Simulation summary

| crystal | functional | Λ50 (r2SCAN+U phonon BTE, 300 K) [nm] | four-phonon scattering fraction for heat-carrying modes at room temperature from the Boltzmann transport equation with r2SCAN+U [%] |
|---|---|---|---|
| zircon-type gadolinium orthovanadate | r²SCAN+U | 38.9 | 7.0 |